formula, space group, system, method, remark, result
ZnHg2S3, Cc, -, hybrid DFT (HSE06), -, calculated band-gap energy 1.20 eV
Ni2BaSi2, I4/mmm, -, DFT (r2SCAN), -, zz component of the Ba electric-field-gradient tensor in its principal axis system -10.4 ×10²¹ V/m²; η_Q(Ba) 0.00; size of the Ba NMR quadrupolar coupling C_Q 59.3 MHz; max. NQR freq. (Ba) 29.6 MHz; zz component of the Ni electric-field-gradient tensor in its principal axis system 0.92 ×10²¹ V/m²; η_Q(Ni) 0.00
Ca2Se3O8, P-1, at 600 K, DFT (r2SCAN), -, a-axis lattice thermal conductivity 1.1 W/(m K); lattice contribution to the b-axis thermal conductivity 0.74 W/(m K); lattice part of the thermal conductivity along c 0.99 W/(m K)
Fm-3m Al(110) on P-3m1 La2O3(01-11), -, -, r2SCAN+rVV10, -, minimum atom–atom distance between film and substrate 1.81 Å; potential step due to the interface dipole 2.03 eV
Sn2CuK3Si2 (110) surface, Pmmn, -, DFT (r2SCAN), -, surface energy per unit area 0.27 J/m^2
GaInZnMg2, P21/m, -, DFT (r2SCAN), -, DOS at the Fermi level 0.31 per eV per atom
Ag2Pt3Ni, P-3m1, -, DFT (r2SCAN), -, ε_2^inter(3 eV) 11; ε_2^inter(5 eV) 5.0
ordered InAs0.5P0.5, I-42d, antisite phosphorus on the indium sublattice (P_In), r2SCAN+rVV10 with HSE06 band edges, -, emission FWHM at 300 K for hole capture in charge state +1 0.27 eV
CsNdTa2O7, P4/mmm, electrons, r2SCAN + SOC, -, (S²σ/τ)_max at T = 300 K 5.2 ×10¹⁰ W/(m K² s); (S²σ/τ)_max at T = 600 K 12 ×10¹⁰ W/(m K² s); (S²σ/τ)_max at T = 900 K 22 ×10¹⁰ W/(m K² s)
R-3c GaBO3(10-14) on Pbam PbZrO3(100), -, -, r2SCAN+rVV10 with HSE06 band edges, -, E_v(GaBO3) - E_v(PbZrO3) -3.02 eV; E_c(GaBO3) - E_c(PbZrO3) -0.249 eV
Au3Sr, Pnma, -, DFT (r2SCAN), -, intraband plasma frequency 4.09 eV; rms electron group velocity at E_F 7.26 ×10⁵ m/s; resistivity–mean free path product (ρλ) 22.6 ×10⁻¹⁶ Ω m²; lowest free-carrier plasma energy 3.51 eV; largest principal plasma frequency 4.93 eV; resistivity × MFP along the best axis 16.5 ×10⁻¹⁶ Ω m²
amorphous ZrO2, -, "electrons trapped by the film itself, mean over sites", hybrid DFT (HSE06), this method missed its lab check; a learned potential made the glass, "-1 → 0 charge transition level above the valence band top, atoms fixed in the relaxed structure of charge state -1 3.44 eV; vertical CTL (-1 → 0) depth from the CBM 1.76 eV; -2 → -1 charge transition level above the valence band top, atoms fixed in the relaxed structure of charge state -2 3.80 eV; vertical CTL (-2 → -1) depth from the CBM 1.41 eV"
AuK5Br4, C2/m, -, DFT (r2SCAN), -, "lowest zone-center optical phonon frequency (negative if imaginary) 35.80 1/cm; relative permittivity ε_r (electronic contribution, averaged over directions) 2.688; n_∞ (orientational average) 1.640"
YAu4In, P4/mmm, -, DFT (r2SCAN), -, yttrium 4d density of states at the Fermi energy per eV per yttrium atom 0.57; gold 5d density of states at the Fermi energy per eV per gold atom 0.060; indium 5s density of states at the Fermi energy per eV per indium atom 0.21; indium 5p density of states at the Fermi energy per eV per indium atom 0.29
Sn4Zn3BaO12, Im-3, "nitrogen-for-oxygen substitution (N_O), in the growth that favours it most", r2SCAN with HSE06 band edges, -, formation energy with the Fermi level at midgap 2.84 eV
GaRhCe, Pnma, -, DFT (r2SCAN), -, calculated density 8.71 g/cm³; decomposition energy (negative if stable) 26 meV/atom; cohesion energy 4.95 eV per atom; total DOS at the Fermi energy 1.29 per eV per atom
BaBiF6, C2/m, on the lattice of CaBiF6, rev-vdW-DF2, -, density of states within about 0.2 eV of the Fermi energy 0.532 states/eV per atom
W3TaIn2O12, Pn-3m, -, r2SCAN+rVV10, -, energy width of the hyperbolic regime 0.00 eV; chroma C* 24; CIELAB lightness 50; colour coordinate a* -4; CIE b* 24; minimum plasma energy over polarizations 3.59 eV
La3Ni2B2N3, I4/mmm, -, DFT (r2SCAN), -, K_0 153 GPa
Na2Mg(SO3)2·2H2O, P-1, -, r2SCAN+rVV10, -, 24 component of the elastic stiffness tensor in Voigt notation -11.9 GPa; 25 component of the elastic stiffness tensor in Voigt notation 1.8 GPa; 26 component of the elastic stiffness tensor in Voigt notation 3.0 GPa; 34 component of the elastic stiffness tensor in Voigt notation -23.0 GPa; 35 component of the elastic stiffness tensor in Voigt notation 1.7 GPa; 36 component of the elastic stiffness tensor in Voigt notation 0.2 GPa
PtAuZn, P2/m, -, DFT (r2SCAN), -, DOS at the Fermi level 0.22 per eV per atom
AgLaSrS3, Pnma, -, r2SCAN+rVV10, -, calculated band-gap energy 2.18 eV
Sc8RhPt2, C2/m, -, DFT (r2SCAN), -, ρλ figure of merit along the worst transport axis 36.4 ×10⁻¹⁶ Ω m²
Zn2GeTe4, I-42m, at 600 K, r2SCAN+rVV10, -, median mean free path of heat-carrying phonons 42 nm; κ-weighted median phonon speed 1.7 km s⁻¹; median relaxation time of heat-carrying phonons 22 ps
BeZn4S5, I-4m2, -, hybrid DFT (HSE06), -, calculated minimum vertical gap between the valence and conduction bands 3.76 eV
Al2PbI2Br6, C2/m, -, r2SCAN+rVV10, -, effective mass of electrons at an angle of 9° to the crystallographic a axis 0.72 m_e; electron m* at 9° relative to the a–b plane normal 1.0 m_e; electron effective mass along b 1.6 m_e
Nb3Ta2Ti, P4/mmm, +1.5% uniaxial strain along [110], hybrid DFT (HSE06), without LO-TO splitting, highest optical phonon frequency at Γ 203 1/cm
ScAgBaTe3, Cmcm, at 300 K, r2SCAN+rVV10, -, lattice thermal conductivity along the a axis within a single 100 nm grain 1.4 W/(m K); grain-interior phonon thermal conductivity parallel to b at 100 nm grain size 0.62 W/(m K); c-axis κ_ph within one 100 nm crystallite 0.88 W/(m K)
pyrite-type CdS2, -, oxygen-for-sulfur substitution (O_S), r2SCAN with HSE06 band edges, further charges may be stable, E(0/2-) - E_VBM 1.14 eV; E_CBM - E(0/2-) 1.06 eV
wurtzite copper(I) hydride, -, -, hybrid DFT (HSE06), -, calculated minimum vertical gap between the valence and conduction bands 2.43 eV; calculated band gap in the presence of spin-orbit coupling 1.46 eV
CuH10As4O16, P-1, -, r2SCAN+rVV10, -, calculated band-gap energy 1.93 eV
stannite copper manganese tin selenide (103) surface, -, "outermost layer half a plane of Mn, subsurface Se", DFT (r2SCAN), -, work function φ 5.29 eV